DFT results

## LaPd2In3 in P6/mmm
r2SCAN meta-GGA results
atomic volume: 22.1 Å3/atom